Computed values

r2SCAN+rVV10 gives triclinic C16H12FNO5S (P-1) an electron DOS mass mde of 7.3 m₀, an electron effective density of states (Nc) at room temperature of 5e+20 cm⁻³, an energy offset of the second conduction band from the first of 0.00 eV, a hole effective mass mp* of 34 m₀, a hole density-of-states effective mass of 9.7 m₀ and an effective valence band density of states (300 K) of 7.5e+20 cm⁻³.

r2SCAN predicts that tetragonal ordered Hf0.5Ti0.5O2 (I4_1/a) has an electron DOS mass mde of 9.3 m₀, an electron effective density of states (Nc) at room temperature of 7.1e+20 cm⁻³, an energy offset of the second conduction band from the first of 0.00 eV, a hole effective mass mp* of 2.3 m₀, a hole density-of-states effective mass of 3.4 m₀ and an effective valence band density of states (300 K) of 1.6e+20 cm⁻³.

r2SCAN+rVV10 predicts that Ca2CuO2Br2 (I4/mmm) has an electron DOS mass mde of 2.5 m₀, an electron effective density of states (Nc) at room temperature of 1e+20 cm⁻³, a ΔE to next CB (same spin) of 3.20 eV, a hole effective mass mp* of 0.58 m₀, a hole density-of-states effective mass of 2.4 m₀ and an effective valence band density of states (300 K) of 9.4e+19 cm⁻³.

r2SCAN+U+rVV10 predicts that NaTiSnCl6 (C2/c) has an electron DOS mass mde of 8.5 m₀, an electron effective density of states (Nc) at room temperature of 6.3e+20 cm⁻³, a ΔE to next CB (same spin) of 0.07 eV, a hole effective mass mp* of 13 m₀, a hole density-of-states effective mass of 9.7 m₀ and an effective valence band density of states (300 K) of 7.6e+20 cm⁻³.

r2SCAN+U predicts that trigonal Rb3Li2UBr9 (P-3m1) has an electron DOS mass mde of 5.8 m₀, an electron effective density of states (Nc) at room temperature of 3.5e+20 cm⁻³, a ΔE to next CB (same spin) of 0.00 eV, a separation between Ec↑ and Ec↓ of 1.03 eV, a hole effective mass mp* of 3.6 m₀ and a hole density-of-states effective mass of 1.7 m₀.

r2SCAN+rVV10 gives orthorhombic ordered CaTe0.75Se0.25 (Cmmm) an electron DOS mass mde of 0.82 m₀, an electron effective density of states (Nc) at room temperature of 1.9e+19 cm⁻³, an energy offset of the second conduction band from the first of 0.01 eV, a hole effective mass mp* of 0.58 m₀, a hole density-of-states effective mass of 0.65 m₀ and an effective valence band density of states (300 K) of 1.3e+19 cm⁻³.

r2SCAN+U predicts that triclinic MgFeAlCr3O8 (P1) has an electron DOS mass mde of 2.0 m₀, an electron effective density of states (Nc) at room temperature of 7e+19 cm⁻³, a ΔE to next CB (same spin) of 0.08 eV, a hole effective mass mp* of 30 m₀, a hole density-of-states effective mass of 16 m₀ and an effective valence band density of states (300 K) of 1.6e+21 cm⁻³.

r2SCAN+rVV10 predicts that monoclinic Tl2NdSmSe4 (P2/m) has an electron DOS mass mde of 1.4 m₀, an electron effective density of states (Nc) at room temperature of 4.3e+19 cm⁻³, an energy offset of the second conduction band from the first of 0.04 eV, a hole effective mass mp* of 0.28 m₀, a hole density-of-states effective mass of 0.29 m₀ and an effective valence band density of states (300 K) of 4e+18 cm⁻³.